Within HSE06 hybrid DFT, La₂S₃ (space group #12) is found to have a theoretical band gap of 2.93 eV. In the lab, La2S3 (phase not stated) shows a band gap of 2.8 eV.

Within r2SCAN meta-GGA, a-Ta₀.₅₃Zr₀.₄₇ (remark: a learned potential made the glass; some cells are partly ordered; not converged) is found to have a thermoelectric power at 300 K of 2.5 uV/K.

Within HSE06 with spin–orbit coupling, conduction electrons in ThAgPO (space group #129) is found to have a 300 K Seebeck coefficient when doped to 1e+18 carriers per cubic centimeter of -297 uV/K, a 300 K Seebeck coefficient when doped to 1e+19 carriers per cubic centimeter of -125 uV/K and a 300 K Seebeck coefficient when doped to 1e+20 carriers per cubic centimeter of -36 uV/K.

Within r2SCAN meta-GGA, Sr₃Cu₄Ga₂ (space group #12) is found to have a maximum ρλ over the transport axes of 57.1 ×10⁻¹⁶ Ω m².

Sc₃Ni₂Ge₃ (space group #63) was studied in r2SCAN meta-GGA, where its Re(ε) at 633 nm equals 5.0 and its absorptive part ε2 of the complex permittivity for 633 nm light equals 18.

CaLaAgSe₃ (space group #63) was studied in r²SCAN+rVV10, where its a-axis electron effective mass equals 0.55 m0, its me*[001] equals 1.5 m0 and its electron mass parallel to the b-axis equals 2.1 m0.

Within r2SCAN meta-GGA, LiTi₂CoIr₂Al₂ (space group #115) is found to have an E_f of -0.84 eV/atom.

Within HSE06 hybrid DFT, a pair made of a missing oxygen atom and substitutional hafnium on the germanium site (VO–HfGe) in alpha-quartz GeO₂ is found to have a net magnetic moment of the defect with charge +2 of 0 μ_B and a net magnetic moment of the defect with charge 0 of 0 μ_B.

Sc6GaSi2 (space group Immm) was studied in r2SCAN meta-GGA, where its Fermi-level DOS projected onto Sc 3d orbitals (per eV per Sc atom) equals 0.73, its Fermi-level DOS projected onto Ga 4s orbitals (per eV per Ga atom) equals 0.016, its Fermi-level DOS projected onto Ga 4p orbitals (per eV per Ga atom) equals 0.14 and its Fermi-level DOS projected onto Si 3p orbitals (per eV per Si atom) equals 0.11.

Within r2SCAN meta-GGA, K₃Cd₄F₁₂ (space group #204) is found to have a CIE 1976 lightness of 5, a CIELAB a* of 7, a CIELAB yellow-blue coordinate b* of -14 and a C* (CIELAB color) of 15.

Ba₄N₂BrI (space group #166) (at the lattice parameters of Sr₄N₂BrI) was studied in r²SCAN-L, where its theoretical band gap equals 0.68 eV.

ordered AgSe₀.₅S₀.₅ (space group #8) was studied in r2SCAN meta-GGA, where its unscreened Drude plasma frequency ħω_p equals 3.33 eV, its lowest principal unscreened plasma frequency equals 2.14 eV, its ħω of the lowest plasmon equals 3.26 eV, its spectral width of the transmission window above the plasmon equals 0.02 eV, its plasmonic quality factor −ε1/ε2 at 633 nm equals 0.68 and its fraction of incident sunlight absorbed by an opaque specimen equals 42 %.